{"formula": "MgZn3O4", "sg": "Pm-3m, No. 221", "xc": "DFT (LDA)", "unit cell volume [Å³]": 74.62, "number of formula units Z": 1, "volume per atom [Å³]": 9.328}
{"formula": "Zr3Ir2RhAl3", "sg": "P-62m, No. 189", "xc": "DFT (r2SCAN)", "unit cell volume [Å³]": 155.2, "number of atoms in the cell": 9}
{"formula": "Bi2S2Se", "sg": "Immm, No. 71", "xc": "DFT (PBEsol)", "unit cell volume [Å³]": 294.1, "number of atoms in the cell": 10, "volume per atom [Å³]": 29.41}
{"formula": "BaCuAsS3", "sg": "Pbam, No. 55", "xc": "DFT (r2SCAN)", "unit cell volume (48 atoms) [Å³]": 1189}
{"formula": "BAsO3", "sg": "Pbcm, No. 57", "xc": "DFT (r2SCAN)", "unit cell volume (20 atoms) [Å³]": 254.0}
{"formula": "FeTaCl7", "sg": "P42/mmc", "xc": "r²SCAN+rVV10", "unit cell volume (Z = 2) [Å³]": 470.2}
{"formula": "Sr2CdP2", "sg": "Cmc2_1, No. 36", "xc": "r²SCAN+rVV10", "unit cell volume [Å³]": 534.2, "number of formula units Z": 4}
{"formula": "Rh2CuAl3", "sg": "Cmmm, No. 65", "xc": "hybrid DFT (HSE06)", "unit cell volume (12 atoms) [Å³]": 158.4}
{"formula": "La3Sc", "sg": "Pm-3m, No. 221", "xc": "DFT (PBEsol)", "unit cell volume [Å³]": 125.9, "number of atoms in the cell": 4, "volume per atom [Å³]": 31.48}
{"formula": "ordered ZrNbAl0.25Ga0.75", "sg": "Amm2, No. 38", "xc": "DFT (r2SCAN)", "unit cell volume [Å³]": 456.7, "number of atoms in the cell": 24}
{"formula": "MnFe3Co4B4", "sg": "Amm2, No. 38", "xc": "PET-OMat-S (machine-learned potential)", "unit cell volume [Å³]": 211.6, "number of formula units Z": 2, "volume per atom [Å³]": 8.817}
{"formula": "HfTi2P4", "sg": "Immm, No. 71", "xc": "SCAN+rVV10", "unit cell volume [Å³]": 215.3, "number of atoms in the cell": 14, "volume per atom [Å³]": 15.38}